Ag2SnSiTe4 (space group Fmm2) by r2SCAN+rVV10 → electron effective mass along the a axis 0.15 m_0, electron effective mass along c 0.30 m_0, electron mass parallel to the b-axis 0.30 m_0
Cs2HfF6 (space group P-3m1), holes by r2SCAN + SOC (remark: The holes are so heavy that they may hop rather than move in bands, which the calculation assumes) → S (900 K, doping 1e+18 cm⁻³) 952 μV/K, S (900 K, doping 1e+19 cm⁻³) 754 μV/K, S (900 K, doping 1e+20 cm⁻³) 555 μV/K, S (900 K, doping 1e+21 cm⁻³) 357 μV/K
Rb2MnU2S6 (space group C2/m) by r2SCAN+rVV10 → modulus of the manganese nuclear quadrupole coupling e²Qq/h 12.7 MHz, highest-frequency Mn NQR line 3.40 MHz
α-MgCl2 (space group R-3m), electrons by r2SCAN + SOC → S (600 K, doping 1e+18 cm⁻³) -461 μV/K, S (600 K, doping 1e+19 cm⁻³) -267 μV/K, S (600 K, doping 1e+20 cm⁻³) -102 μV/K